- Cd₃K₂GeAs₄ [Ibam]: r2SCAN meta-GGA net moment 0.00 μB/formula unit